Computed values

HSE06 gives Ac2LiO6Ta [P2_1/c] a total magnetic moment of 0.00 μB per formula unit.
r²SCAN predicts that In2TiZr9 [Pmmm] has a total spin moment per formula unit of 0.00 μB.
r2SCAN+U+rVV10 predicts that CuFe3O16P4 [Pm] has a magnetic moment of 3.00 μB/formula unit.
PBE+U gives manganese(II) titanate [R3c] a total magnetic moment of 0.00 μB/formula unit.
r2SCAN+rVV10 predicts that AgSTl [P2_1/m] has a total magnetic moment of 0.00 μB per formula unit.
r2SCAN+rVV10 gives LiAsF6 [R-3] a total magnetic moment of 0.00 μB/formula unit.
HSE06 gives Fe2CoNi4 [Imm2] (remark: another spin order may be lower) a magnetic moment per formula unit of 11.14 μB.
r²SCAN gives NiPd2Tl3Y3 [P-62m] a net magnetic moment of 0.00 μB/formula unit.
r²SCAN gives AlGa2Y2 [C2/m] a magnetic moment per formula unit of 0.69 μB.
r²SCAN gives B4LiY [Cmmm] a total magnetic moment of 0.00 μB/formula unit.
r²SCAN gives ClO3STl [P-3m1] a net magnetic moment of 0.00 μB/formula unit.
r²SCAN predicts that InNi2Tb5 [I4/mcm] (remark: 4f moments left out; the magnetic order is undecided) has a net moment per formula unit of 0.33 μB.
r2SCAN+rVV10 gives HgMgSSe [P3m1] a net moment of 0.00 μB/formula unit.
r²SCAN gives Cu16Zn8Sn7MoS32 [I-4] (remark: the magnetic order is undecided) a total magnetic moment per formula unit of 2.00 μB.
DD-r2SCANH gives AgCrO2 [Cmcm] a magnetic moment of 0.00 μB/formula unit.
GGA-PBEsol predicts that lanthanum orthoferrite [Pm-3m] (remark: another spin order may be lower) has a net magnetic moment of 2.71 μB/formula unit.